Computed values

With r2SCAN+DMFT at 600 K with a fixed double counting, we obtain for triclinic Fe3CoAl4 [P1, no. 1] a magnetic ions' share of the states at the poorer edge of the gap by DMFT, taken as 0 if there is no gap or a wide band sets it of 0.00 %.

Calculations on rhombohedral CrRu7Si8 [R3, no. 146] (double counting: fixed, bands: pbesol, kelvin: 600) with PBEsol+DMFT at 600 K with a fixed double counting yield a magnetic ions' share of the states at the poorer edge of the gap by DMFT, taken as 0 if there is no gap or a wide band sets it of 0.00 %.

With PBEsol+DMFT at 600 K with a fixed double counting, we obtain for V3SiC2 [P63/mmc] a magnetic ions' share of the states at the poorer edge of the gap by DMFT, taken as 0 if there is no gap or a wide band sets it of 0.00 %.

Calculations on rhombohedral VCo2Pd [R-3m, no. 166] with PBEsol+DMFT at 600 K with a fixed double counting yield a magnetic ions' share of the states at the poorer edge of the gap by DMFT, taken as 0 if there is no gap or a wide band sets it of 0.00 %.

Calculations on monoclinic Fe8Co2Ge [C2/m, no. 12] (u: 6.6, double counting: fixed, bands: pbesol, kelvin: 600) with PBEsol+DMFT at 600 K with U = 6.6 eV and a fixed double counting yield a magnetic ions' share of the states at the poorer edge of the gap by DMFT, taken as 0 if there is no gap or a wide band sets it of 0.00 %.

Calculations on triclinic Ba10Cu5O17 [P-1, no. 2] with r2SCAN+DMFT at 600 K yield a magnetic ions' share of the states at the poorer edge of the gap by DMFT, taken as 0 if there is no gap or a wide band sets it of 0.00 %.

With r2SCAN+DMFT at 600 K with a fixed double counting, we obtain for L10 iron palladium (double counting: fixed, bands: r2scan, kelvin: 600) a magnetic ions' share of the states at the poorer edge of the gap by DMFT, taken as 0 if there is no gap or a wide band sets it of 0.00 % and a mean lasting moment of the Fe atoms by DMFT of 2.71 μB.

Calculations on tetragonal Ni3Pd2Cu [P4/mmm, no. 123] (double counting: fixed, bands: pbesol, kelvin: 600) with PBEsol+DMFT at 600 K with a fixed double counting yield a magnetic ions' share of the states at the poorer edge of the gap by DMFT, taken as 0 if there is no gap or a wide band sets it of 0.00 %.

With PBEsol+DMFT at 600 K with a fixed double counting, we obtain for hexagonal NbFeB [P-62m, no. 189] a magnetic ions' share of the states at the poorer edge of the gap by DMFT, taken as 0 if there is no gap or a wide band sets it of 0.00 %.

Calculations on trigonal HfTi2Nb5Se12 [P321, no. 150] (j: 0.1, double counting: fixed, bands: r2scan, kelvin: 600) with r2SCAN+DMFT at 600 K with J = 0.1 eV and a fixed double counting yield a magnetic ions' share of the states at the poorer edge of the gap by DMFT, taken as 0 if there is no gap or a wide band sets it of 0.00 %.

Calculations on orthorhombic CaLaNi [Pnma, no. 62] (double counting: fixed, bands: r2scan, kelvin: 600) with r2SCAN+DMFT at 600 K with a fixed double counting yield a magnetic ions' share of the states at the poorer edge of the gap by DMFT, taken as 0 if there is no gap or a wide band sets it of 0.00 %.

With PBEsol+DMFT at 600 K with a fixed double counting, we obtain for tetragonal CrCo7Ga16 [P4/mmm, no. 123] (double counting: fixed, bands: pbesol, kelvin: 600) a magnetic ions' share of the states at the poorer edge of the gap by DMFT, taken as 0 if there is no gap or a wide band sets it of 0.00 %.

Calculations on cubic NiPd2Cu [Fm-3m, no. 225] (double counting: fixed, bands: pbesol, kelvin: 600) with PBEsol+DMFT at 600 K with a fixed double counting yield a magnetic ions' share of the states at the poorer edge of the gap by DMFT, taken as 0 if there is no gap or a wide band sets it of 0.00 %.

With r2SCAN+DMFT at 600 K with a fixed double counting, we obtain for cubic CoNi7 [Fm-3m, no. 225] (double counting: fixed, bands: r2scan, kelvin: 600) a magnetic ions' share of the states at the poorer edge of the gap by DMFT, taken as 0 if there is no gap or a wide band sets it of 0.00 % and a mean lasting moment of the Co atoms by DMFT of 1.01 μB.

Calculations on tetragonal TiGeSb [P4/nmm, no. 129] with r2SCAN+DMFT at 600 K with a fixed double counting yield a magnetic ions' share of the states at the poorer edge of the gap by DMFT, taken as 0 if there is no gap or a wide band sets it of 0.00 %.

Calculations on tetragonal CrMn4B3 [I4/mcm, no. 140] (double counting: fixed, bands: r2scan, kelvin: 600) with r2SCAN+DMFT at 600 K with a fixed double counting yield a magnetic ions' share of the states at the poorer edge of the gap by DMFT, taken as 0 if there is no gap or a wide band sets it of 0.00 %.

With r2SCAN+DMFT at 600 K with a fixed double counting, we obtain for rhombohedral Mn3RuSi4 [R3, no. 146] (double counting: fixed, bands: r2scan, kelvin: 600) a magnetic ions' share of the states at the poorer edge of the gap by DMFT, taken as 0 if there is no gap or a wide band sets it of 0.00 %.

With r2SCAN+DMFT at 600 K with a fixed double counting, we obtain for hexagonal Nb2FeAl3 [P63/mmc, no. 194] a magnetic ions' share of the states at the poorer edge of the gap by DMFT, taken as 0 if there is no gap or a wide band sets it of 0.00 %.

With r2SCAN+DMFT at 600 K with a fixed double counting, we obtain for tetragonal TiTa2FeCoGeC3 [P4mm, no. 99] (double counting: fixed, bands: r2scan, kelvin: 600) a magnetic ions' share of the states at the poorer edge of the gap by DMFT, taken as 0 if there is no gap or a wide band sets it of 0.00 %.

With PBEsol+DMFT at 600 K with a fixed double counting, we obtain for cubic TiTaMn2 [Fm-3m, no. 225] (double counting: fixed, bands: pbesol, kelvin: 600) a magnetic ions' share of the states at the poorer edge of the gap by DMFT, taken as 0 if there is no gap or a wide band sets it of 0.00 %.

Calculations on TiCrGe [P-62m] (double counting: fixed, kelvin: 600) with PBEsol+DMFT at 600 K with a fixed double counting yield a magnetic ions' share of the states at the poorer edge of the gap by DMFT, taken as 0 if there is no gap or a wide band sets it of 0.00 %.

With PBEsol+DMFT at 300 K with a fixed double counting, we obtain for Ti6Mo2Mn11 [P-6m2] (double counting: fixed, bands: pbesol, kelvin: 300) a magnetic ions' share of the states at the poorer edge of the gap by DMFT, taken as 0 if there is no gap or a wide band sets it of 0.00 %.